Computed values

gallium(II) sulfide (GaS) (space group C2/c, monoclinic) was studied in r2SCAN+rVV10, where its volume of the conventional unit cell (Z = 32) equals 1484 Å³.
AsIn2Sb (space group P-4m2, tetragonal) was studied in LDA, where its volume of the conventional unit cell equals 245.2 Å³ and its number of formula units Z equals 2.
Cl3Co8O17P4 (space group P1, triclinic) was studied in r2SCAN+U, where its volume of the conventional unit cell equals 406.1 Å³, its number of atoms in the cell equals 32 and its volume per atom equals 12.69 Å³.
Within PBEsol+D4, C2H2N2O (space group Pnma, orthorhombic) is found to have a volume of the conventional unit cell (Z = 4) of 308.7 Å³.
BTO (BaTiO3) (space group P2_1/m, monoclinic) was studied in rigid-ion Morse (force field), where its volume of the conventional unit cell (10 atoms) equals 200.4 Å³ and its volume per atom equals 20.04 Å³.
wurtzite gallium antimonide was studied in PBEsol, where its volume of the conventional unit cell equals 114.0 Å³ and its number of atoms in the cell equals 4.
the Ta-W-Nb compound Ta2W2Nb (space group C2/m, monoclinic) was studied in r2SCAN+SOC, where its volume of the conventional unit cell (Z = 2) equals 170.2 Å³.
Within MACE-MPA-0 (machine-learned potential), cobalt nickel silicide (CoNi2Si6) (space group Immm, orthorhombic) is found to have a volume of the conventional unit cell (Z = 2) of 238.1 Å³.
the Mg-Zn-Al compound Mg2Zn3Al (space group R-3m, rhombohedral) was studied in r2SCAN, where its volume of the conventional unit cell (hexagonal axes) equals 299.5 Å³ and its number of formula units Z equals 3.
HgS4Se2Zn5 (space group P3m1, trigonal) was studied in SevenNet-0 (machine-learned potential), where its volume of the conventional unit cell (Z = 1) equals 269.0 Å³.
Al2As3Ga4P3 (space group Cm, monoclinic) was studied in GFN1-xTB (tight binding), where its volume of the conventional unit cell (24 atoms) equals 541.2 Å³.
Within rev-vdW-DF2, the Ti-Mo-Ga compound Ti2MoGa (space group P4/mmm, tetragonal) is found to have a volume of the conventional unit cell of 62.46 Å³ and a number of atoms in the cell of 4.
calcium bismuth oxide (CaBi2O6) (space group P321, trigonal) was studied in r2SCAN, where its volume of the conventional unit cell (Z = 3) equals 385.0 Å³.
zinc platinum selenide (ZnPtSe2) (space group P-3m1, trigonal) was studied in PBE, where its volume of the conventional unit cell (4 atoms) equals 78.94 Å³.
NaCl-type ytterbium monosulfide was studied in r2SCAN+D3(BJ)-ATM, where its volume of the conventional unit cell (8 atoms) equals 168.9 Å³ and its volume per atom equals 21.12 Å³.
Within r2SCAN+D4, cadmium gallium bismuth selenide (CdGaBiSe) (space group R3m, rhombohedral) is found to have a volume of the conventional unit cell (hexagonal axes) of 360.4 Å³ and a number of formula units Z of 3.